We ran a learned potential, on a structure that the potential relaxed and DFT didn't on TiMo2N4 (space group Pnnm) and found that its MLIP-relaxed volume (no DFT relaxation) is 10.32 Å3/atom, its energy of formation ΔEf from a machine-learned interatomic potential at the geometry optimized with that potential rather than DFT is -0.845 eV per atom and its energy relative to competing phases from a machine-learning potential, on a geometry optimized with the potential but not with DFT is -43 meV per atom.